ErAgPb [P-62m], conduction electrons; r2SCAN + SOC (remark: The undoped crystal's own electrons and holes change the coefficient by 10 μV/K or more up to 10²⁰ per cm³ at 300 K, up to 10²¹ at 600 K and up to 10²¹ at 900 K, and the second set's often at heavier doping and lower temperature too. Those values hang on the overlap, and on giving electrons and holes the same relaxation time. r2SCAN can close a real gap. In the DFT code and without spin-orbit coupling, HSE06 gives these bands no gap); highest power factor over relaxation time (300 K) 0.89 ×10¹⁰ W/(m K² s); highest power factor over relaxation time (600 K) 2.3 ×10¹⁰ W/(m K² s); highest power factor over relaxation time (900 K) 3.9 ×10¹⁰ W/(m K² s)